r²SCAN run on SnPbGe2P2As2 (Cm) finished: cell volume = 703.8 Å³, number of atoms in the cell = 32
r²SCAN run on AlB₂P₂As (I4̄m2) finished: cell volume = 181.1 Å³, number of formula units Z = 2
PET-OMat-S (machine-learned potential) run on In₂Ge (Fm3̄m) finished: cell volume (Z = 4) = 325.4 Å³
PBE+D3(BJ) run on Sn₄SSe₅Te₂ (P3m1) finished: cell volume = 316.0 Å³, number of atoms in the cell = 12